* Cd2MnTe3 (P3m1), temperature: 300, mass of: Mn, mass: 112.4: Boltzmann equation in the hybrid HSE06, with Mn's mass set to 112.4 (remark: without scattering by spins) average κL at 300 K (HSE06 BTE, one element's mass modified) 6.19 W m-1 K-1, phonon thermal conductivity κph in the best heat-conducting direction at 300 K from HSE06 Boltzmann transport, with the mass of one atomic species altered 6.30 W m-1 K-1, lattice thermal conductivity along the least conductive direction at 300 K (BTE, HSE06, atomic mass of one element changed) 5.98 W m-1 K-1, lattice thermal conductivity anisotropy ratio κ_max/κ_min at 300 K (BTE, HSE06, one element's mass changed) 1.05, isotopically pure κ_lat at 300 K (orientational average, phonon BTE, HSE06, mass substitution on one element) 6.27 W m-1 K-1, κL along a at 300 K (HSE06 BTE, one element's mass changed) 6.30 W m-1 K-1
* delafossite copper(I) aluminate (R-3m), temperature: 300, mass of: Al, mass: 69.7: Boltzmann equation in the hybrid HSE06, with Al's mass set to 69.7 average κL at 300 K (HSE06 BTE, one element's mass modified) 47.37 W m-1 K-1, phonon thermal conductivity κph in the best heat-conducting direction at 300 K from HSE06 Boltzmann transport, with the mass of one atomic species altered 63.87 W m-1 K-1, lattice thermal conductivity along the least conductive direction at 300 K (BTE, HSE06, atomic mass of one element changed) 39.11 W m-1 K-1, lattice thermal conductivity anisotropy ratio κ_max/κ_min at 300 K (BTE, HSE06, one element's mass changed) 1.63, isotopically pure κ_lat at 300 K (orientational average, phonon BTE, HSE06, mass substitution on one element) 48.02 W m-1 K-1, mean relative phonon linewidth at 300 K (BTE, HSE06, one element's mass changed) 1.10 %